- Zr5Ni2Pd (P-4m2): DFT (PBEsol) unit cell volume 142.1 Å³, number of formula units Z 1
- AuCu2Hg (I-4m2): DFT (PBEsol) unit cell volume 120.1 Å³, number of formula units Z 2, volume per atom 15.01 Å³
- Al4In2PAs5 (Pm): DFT (r2SCAN) unit cell volume (12 atoms) 289.7 Å³
- ZnCd5Se6 (P31m): DFT (PBEsol) unit cell volume 324.9 Å³, number of formula units Z 1
- GeNb2C2Sn (I-4m2): hybrid DFT (HSE06) unit cell volume 208.6 Å³, number of formula units Z 2
- CrBr3 (chromium tribromide) (R-3): revPBE+D3 (remark: D3 may have made this false) unit cell volume (hexagonal axes) 608.6 Å³, number of atoms in the cell 24
- Hf36ZrSi17C18 (P-6m2): DFT (r2SCAN) unit cell volume 1120 Å³, number of atoms in the cell 72
- GaB3N4 (Imm2): r2SCAN+D3(BJ) unit cell volume 166.8 Å³, number of formula units Z 2, volume per atom 10.43 Å³